Compound	Symmetry	Theory	Result
orthorhombic Bi2Se3	-	r²SCAN+rVV10	distance between the nearest bismuth and selenium atoms 2.72 angstrom
PtBiSrO6	P312, trigonal	r2SCAN meta-GGA	distance between the nearest platinum and oxygen atoms 1.97 angstrom; distance between the nearest bismuth and oxygen atoms 2.13 angstrom; distance between the nearest strontium and oxygen atoms 2.52 angstrom
La2CuGa3Al4	P-4m2	r2SCAN meta-GGA	distance between the nearest copper and aluminum atoms 2.52 angstrom; distance between the nearest gallium and aluminum atoms 2.52 angstrom; distance between the nearest lanthanum and gallium atoms 3.30 angstrom
InPt2Ca2Ge3	Cm, monoclinic	r2SCAN meta-GGA	distance between the nearest platinum and germanium atoms 2.57 angstrom; distance between the nearest platinum and indium atoms 2.77 angstrom; distance between the nearest calcium and platinum atoms 2.92 angstrom
SnSbAsSe	R3m, rhombohedral	r²SCAN+rVV10	distance between the nearest antimony and arsenic atoms 2.67 angstrom; distance between the nearest tin and selenium atoms 2.71 angstrom
NaPbSI	R3m	r²SCAN+rVV10	distance between the nearest lead and sulfur atoms 2.85 angstrom; distance between the nearest sodium and sulfur atoms 2.94 angstrom; distance between the nearest sodium and iodine atoms 3.17 angstrom
MgCuP2O7	P-1, triclinic	r2SCAN meta-GGA	distance between the nearest phosphorus and oxygen atoms 1.51 angstrom; distance between the nearest copper and oxygen atoms 1.89 angstrom; distance between the nearest magnesium and oxygen atoms 1.99 angstrom
NpCu2Na2Te4	P-1, triclinic	r²SCAN+rVV10	Cu–Cu nearest-neighbor distance 2.58 angstrom; distance between the nearest copper and tellurium atoms 2.60 angstrom; distance between the nearest neptunium and tellurium atoms 3.04 angstrom; distance between the nearest sodium and tellurium atoms 3.15 angstrom
Fe2BiCeO6	Pc, monoclinic	r²SCAN+U	distance between the nearest iron and oxygen atoms 1.98 angstrom; distance between the nearest bismuth and oxygen atoms 2.28 angstrom; distance between the nearest cerium and oxygen atoms 2.37 angstrom
CsZn4BO11P2	P2_1/m, monoclinic	r2SCAN meta-GGA	distance between the nearest boron and oxygen atoms 1.38 angstrom; distance between the nearest phosphorus and oxygen atoms 1.52 angstrom; distance between the nearest zinc and oxygen atoms 1.90 angstrom; distance between the nearest cesium and oxygen atoms 3.11 angstrom
SnRu4Zr3	R-3m, rhombohedral	r2SCAN meta-GGA	distance between the nearest zirconium and ruthenium atoms 2.77 angstrom; distance between the nearest ruthenium and tin atoms 2.82 angstrom
Au2Mg5Y	Immm, orthorhombic	r2SCAN meta-GGA	distance between the nearest magnesium and gold atoms 2.74 angstrom; distance between the nearest yttrium and gold atoms 3.07 angstrom
BaNiSnGe2	I4mm	r2SCAN meta-GGA	distance between the nearest nickel and germanium atoms 2.46 angstrom; distance between the nearest nickel and tin atoms 2.64 angstrom; distance between the nearest barium and germanium atoms 3.41 angstrom
GaInTl2I4	P2/m, monoclinic	r²SCAN+rVV10	distance between the nearest gallium and iodine atoms 3.32 angstrom; distance between the nearest indium and iodine atoms 3.40 angstrom; distance between the nearest thallium and iodine atoms 3.43 angstrom
In2Pt2Sr3	Pbcm, orthorhombic	r2SCAN meta-GGA	distance between the nearest platinum and indium atoms 2.75 angstrom; distance between the nearest strontium and platinum atoms 3.13 angstrom; distance between the nearest strontium and indium atoms 3.29 angstrom
HfSc3C2Se2	P3m1, trigonal	r2SCAN meta-GGA	distance between the nearest hafnium and carbon atoms 2.30 angstrom; distance between the nearest scandium and carbon atoms 2.32 angstrom; distance between the nearest scandium and selenium atoms 2.72 angstrom; distance between the nearest hafnium and selenium atoms 2.75 angstrom
Pt4MnBa2Sb3	P-4m2, tetragonal	r2SCAN meta-GGA	distance between the nearest manganese and platinum atoms 2.67 angstrom; distance between the nearest platinum and antimony atoms 2.67 angstrom; distance between the nearest barium and platinum atoms 3.53 angstrom
IrPu3Rb2O12	C2, monoclinic	r2SCAN meta-GGA	distance between the nearest iridium and oxygen atoms 1.92 angstrom; distance between the nearest plutonium and oxygen atoms 1.96 angstrom; distance between the nearest rubidium and oxygen atoms 3.04 angstrom
Fe8Cr	I4/mmm, tetragonal	r2SCAN meta-GGA	Fe–Fe nearest-neighbor distance 2.45 angstrom; distance between the nearest chromium and iron atoms 2.50 angstrom
PuLaNa2O6	P2_1/c, monoclinic	r2SCAN meta-GGA	distance between the nearest plutonium and oxygen atoms 1.99 angstrom; distance between the nearest lanthanum and oxygen atoms 2.36 angstrom; distance between the nearest sodium and oxygen atoms 2.37 angstrom
SnNi2S3	P-3m1, trigonal	r2SCAN meta-GGA	distance between the nearest nickel and sulfur atoms 2.23 angstrom; distance between the nearest tin and sulfur atoms 2.73 angstrom
PbZr3O7	P21/m	r2SCAN meta-GGA	distance between the nearest zirconium and oxygen atoms 1.93 angstrom; distance between the nearest lead and oxygen atoms 2.27 angstrom
PdRhMn2	Cmmm, orthorhombic	r2SCAN meta-GGA	distance between the nearest manganese and palladium atoms 2.68 angstrom; distance between the nearest manganese and rhodium atoms 2.68 angstrom
InRh2Sc3	P4/mmm, tetragonal	r2SCAN meta-GGA	distance between the nearest scandium and rhodium atoms 2.76 angstrom; In–In nearest-neighbor distance 3.17 angstrom
TaTiN	P4/mmm, tetragonal	r2SCAN meta-GGA	distance between the nearest titanium and nitrogen atoms 2.07 angstrom; distance between the nearest tantalum and nitrogen atoms 2.21 angstrom
L10 PdNi	P4/mmm, tetragonal	r2SCAN meta-GGA	distance between the nearest nickel and palladium atoms 2.61 angstrom
Rh9Fe2Mn	P4/mmm, tetragonal	r2SCAN meta-GGA	distance between the nearest iron and rhodium atoms 2.66 angstrom; Rh–Rh nearest-neighbor distance 2.66 angstrom; distance between the nearest manganese and rhodium atoms 2.67 angstrom
Sc4La5Ge4	I4/m, tetragonal	r2SCAN meta-GGA	distance between the nearest scandium and germanium atoms 2.85 angstrom; distance between the nearest lanthanum and germanium atoms 3.24 angstrom
La7S	Cmcm, orthorhombic	r2SCAN meta-GGA	distance between the nearest lanthanum and sulfur atoms 2.96 angstrom; La–La nearest-neighbor distance 3.65 angstrom
SnMgSc	Pnma, orthorhombic	r2SCAN meta-GGA	distance between the nearest magnesium and tin atoms 2.84 angstrom; distance between the nearest scandium and tin atoms 3.01 angstrom
Rh2SrSi	P6_3/mmc, hexagonal	r2SCAN meta-GGA	distance between the nearest rhodium and silicon atoms 2.34 angstrom; distance between the nearest strontium and rhodium atoms 3.13 angstrom; Sr–Sr nearest-neighbor distance 3.16 angstrom
YMgFe	Cmcm	r2SCAN meta-GGA	Fe–Fe nearest-neighbor distance 2.41 angstrom; distance between the nearest yttrium and iron atoms 2.92 angstrom; distance between the nearest magnesium and iron atoms 2.97 angstrom